Calculated properties

1. tetragonal Mg₈Cu₂AlZn intermetallic (P422, #89), +1% [001] uniaxial strain, lateral dimensions fixed: r2SCAN lowest optical phonon frequency at Γ (imaginary shown as negative) 102.6 1/cm
2. cubic SrCaPtZn intermetallic (F4̄3m, #216): HSE06 lowest optical phonon frequency at Γ (imaginary shown as negative) 52.23 1/cm
3. Fe2Co2PtNi (P4/mmm): r2SCAN lowest optical phonon frequency at Γ (imaginary shown as negative) 106.9 1/cm
4. triclinic manganese niobium vanadium oxide MnNbVO₆ (P1, #1): SevenNet-l3i5 (machine-learned potential) lowest optical phonon frequency at Γ (imaginary shown as negative) 76.24 1/cm
5. RhNi2Ag3 (P4/mmm), on the lattice of RhNi2Zn3: PBEsol lowest optical phonon frequency at Γ (imaginary shown as negative) 133.8 1/cm
6. orthorhombic Cs2 Ge1 P2 (Ibam, #72), biaxial ε∥ = -2.4%, (100) plane: PET-MAD-S 1.6 (machine-learned potential) lowest optical phonon frequency at Γ (imaginary shown as negative) 44.92 1/cm
7. tetragonal lanthanum zinc silicide LaZnSi (I4₁md, #109): SevenNet-l3i5 (machine-learned potential) lowest optical phonon frequency at Γ (imaginary shown as negative) 67.10 1/cm
8. rhombohedral indium gallium antimonide InGa₅Sb₆ (R3, #146), biaxial ε∥ = +2%, (0001) plane: PBEsol lowest optical phonon frequency at Γ (imaginary shown as negative) 35.20 1/cm
9. cubic vanadium germanide VGe (P2₁3, #198): HISS lowest optical phonon frequency at Γ (imaginary shown as negative) 117.5 1/cm
10. Ti2Rh2Co3Ni (Fmmm), +1.2% uniaxial strain along [001]: r2SCAN lowest optical phonon frequency at Γ (imaginary shown as negative) 105.8 1/cm
11. monoclinic thallium niobium oxide TlNbO₄ (P2/c, #13): PBEsol lowest optical phonon frequency at Γ (imaginary shown as negative) 81.79 1/cm, average electronic part of the relative permittivity 6.573, isotropically averaged refractive index n(λ → ∞) 2.564
12. hexagonal C1 Sb1 Ti2 (P6₃/mmc, #194): LDA lowest optical phonon frequency at Γ (imaginary shown as negative) 82.12 1/cm
13. ScGa2N3 (Imm2), on the lattice of ScIn2N3: r2SCAN lowest optical phonon frequency at Γ (imaginary shown as negative) 137.5 1/cm, average electronic part of the relative permittivity 6.701, isotropically averaged refractive index n(λ → ∞) 2.589
14. Re4S4Te3Se (R3m), +0.5% biaxial strain in the (0001) plane: PBEsol lowest optical phonon frequency at Γ (imaginary shown as negative) 86.87 1/cm
15. monoclinic Cd1 Se2 Te2 Zn3 (Pm, #6), biaxial ε∥ = -2.4%, (010) plane: Stillinger-Weber (force field) lowest optical phonon frequency at Γ (imaginary shown as negative) 71.12 1/cm
16. LaTi2PdAu (I4mm): MACE-MPA-0 (machine-learned potential) lowest optical phonon frequency at Γ (imaginary shown as negative) 68.20 1/cm
17. Ni3Si (Pm-3m), +4.5% shear strain between [110] and [001]: HSE12s lowest optical phonon frequency at Γ (imaginary shown as negative) 176.9 1/cm
18. tetragonal Cu₂Co₂PtNi intermetallic (P4/mmm, #123), biaxial ε∥ = -1%, (001) plane: PBEsol lowest optical phonon frequency at Γ (imaginary shown as negative) 87.43 1/cm
19. orthorhombic NiGe (Pnma), +1% uniaxial strain along [001]: HSE06 lowest optical phonon frequency at Γ (imaginary shown as negative) 108.0 1/cm
20. MgTiCuPt (F-43m): MACE-MPA-0 (machine-learned potential) lowest optical phonon frequency at Γ (imaginary shown as negative) 84.82 1/cm
21. trigonal Ti₅Cu₃Pt₂ intermetallic (P3m1, #156): EAM (force field) lowest optical phonon frequency at Γ (imaginary shown as negative) 24.22 1/cm
22. NaH2I (P21/m): PBEsol+D3(BJ) lowest optical phonon frequency at Γ (imaginary shown as negative) -192.5 1/cm
23. tetragonal CaS₂ (calcium disulfide) (I4/mcm, #140): PBEsol lowest optical phonon frequency at Γ (imaginary shown as negative) 89.59 1/cm, average electronic part of the relative permittivity 6.511, mean coefficient of linear thermal expansion at T = 300 K 15.12 ×10⁻⁶ K⁻¹, CTE perpendicular to c at 300 K 10.96 ×10⁻⁶ K⁻¹, αc at 300 K 23.42 ×10⁻⁶ K⁻¹, mode-averaged Grüneisen parameter at T = 300 K 1.488
24. tetragonal Au1 La2 Li1 O2 Te2 (P4̄m2, #115): r2SCAN lowest optical phonon frequency at Γ (imaginary shown as negative) 31.50 1/cm, average electronic part of the relative permittivity 7.640, isotropically averaged refractive index n(λ → ∞) 2.764